First-principles data

HSE06+D3(BJ) predicts that Sn at the Bi position (Sn_Bi) (7-fold site) in orthorhombic Bi₂OSF₂ (Pmc2₁, #26) (1 in 8) has a computed electronic gap between occupied and empty levels of 1.341 eV, a cell spin magnetic moment of 1 μB and a largest local spin magnetic moment μ_spin of 0.171 μB.

r2SCAN gives cubic Co₅PdS₈ (cobalt palladium sulfide) (F4̄3m, #216) a cobalt 3d density of states at the Fermi energy per eV per cobalt atom of 0.36, a palladium 4d density of states at the Fermi energy per eV per palladium atom of 0.75 and a sulfur 3p density of states at the Fermi energy per eV per sulfur atom of 0.26.

r2SCAN predicts that tetragonal SrCuSF (P4/nmm, #129) has a splitting of the top two valence bands of 0.00 eV.

HSE06 predicts that Te at the Hf position (Te_Hf) in a-Hf₃₃.₃₃O₆₆.₆₇ (at.%) (mean over sites) (remark: this method missed its lab check; a learned potential made the glass) has a vertical trap level above the valence band edge for q = +2 → +1 of 4.19 eV, a vertical charge transition level below the CBM, charge +2 to +1 of 1.43 eV, a vertical trap level above the valence band edge for q = +1 → +2 of 0.98 eV, a vertical charge transition level below the CBM, charge +1 to +2 of 4.64 eV, a vertical trap level above the valence band edge for q = +1 → 0 of 3.15 eV and a vertical charge transition level below the CBM, charge +1 to 0 of 2.47 eV.

r2SCAN predicts that orthorhombic Y₃Si₅ON₉ (Pbcm, #57) has a static dielectric constant κ of 14.4.

r2SCAN predicts that SrEuAg2S2F2 (P4mm) has a ΔHf of -2.24 eV atom⁻¹.

r2SCAN+rVV10 shifted to the HSE06 gap gives monoclinic SrCa₅Sb₄ (strontium calcium antimonide) (C2/m, #12) a refractive index at 20° from [001] at a wavelength of 589 nm of 3.28, a RI at 589 nm (vibration direction 15° from a) of 3.63 and a refractive index at 589 nm for light polarized along b of 3.69.

r2SCAN gives orthorhombic PrNiC₂ (praseodymium nickel carbide) (Amm2, #38) an interband part of Im ε(ω) at a photon energy of 3 eV of 10 and an interband part of Im ε(ω) at a photon energy of 5 eV of 5.6.